First-principles data

Calculations on Co4NiCu3 in R-3m with PBEsol+DMFT yield a Sommerfeld coefficient of 143.60 mJ/(mol K²).

With r²SCAN, harmonic, at constant volume, we obtain for cubic BN a harmonic heat capacity CV at 298 K (r2SCAN) of 15.8 J/(mol K). Experiment gives it a heat capacity of 16.03 J/(mol K) (c-BN (zincblende), 300 K).

Calculations on monoclinic AgK2Se4U in No. 10 with r²SCAN+rVV10 yield an E_hull of 69 meV atom⁻¹, a cohesive energy of the solid of 3.91 eV per atom, a DOS at EF of 0.32 per eV per atom, a band-structure Sommerfeld coefficient γ_band of 6.00 mJ/(mol K²), a crystal density of 5.57 g/cm3 and an energy of formation including the spin-orbit interaction of -1.193 eV per atom.

With PBEsol+DMFT, we obtain for cubic FeGaMnNb in No. 215 a Sommerfeld coefficient of 37.052 mJ/(mol K²).